With RPBE, we obtain for a (121)-oriented RuIr4 surface [I4/m, No. 87] (remark: on (121), next to Ir and Ru) a dissociation barrier of adsorbed N2 (RPBE) of 2.54 eV, a RPBE energy barrier for dissociative chemisorption of N2(g) of 2.28 eV, a final-state energy EFS for N2 dissociation (adjacent fragments, RPBE) of 0.37 eV and a DFT-RPBE transition state energy for dissociative chemisorption of N2 of 2.282 eV.